Simulation summary

The Ta_Ga defect in wolframite-type GaO₄Ta [P2/c] was studied in DD-RSH-CAM, where its (+/2+) defect level above the top of the valence band equals 5.00 eV, its (+/2+) defect level below the bottom of the conduction band equals 1.35 eV, its (0/+) defect level above the top of the valence band equals 5.53 eV, its (0/+) defect level below the bottom of the conduction band equals 0.82 eV, its (-/0) defect level above the top of the valence band equals 5.79 eV and its (-/0) defect level below the bottom of the conduction band equals 0.56 eV.
The F_Se defect in Se₂Si [P2₁/c] (4e site (0.28, 0.03, 0.62)) was studied in DD-RSH-CAM, where its (-/+) defect level above the top of the valence band equals 2.43 eV and its (-/+) defect level below the bottom of the conduction band equals 1.34 eV.